Calculated properties

We ran DFT-LDA on Hf1 W1 Zn4 (space group F-43m) and found that its conventional cell volume is 336.9 Å³, its number of formula units Z is 4 and its volume per atom is 14.04 Å³.
We ran HSE06+D3 on Ag1 Cd1 Ga1 Te3 (space group Cm) and found that its conventional cell volume is 368.0 Å³ and its number of formula units Z is 2.
When Li2 N2 U1 (space group P-3m1) is calculated with DFT (r2SCAN), the conventional cell volume (Z = 1) is 58.65 Å³ and the volume per atom is 11.73 Å³.
We ran PET-MAD-S 1.6 (machine-learned potential) on Sn3C2Ge (space group I-4m2) and found that its conventional cell volume is 235.8 Å³, its number of formula units Z is 2 and its volume per atom is 19.65 Å³.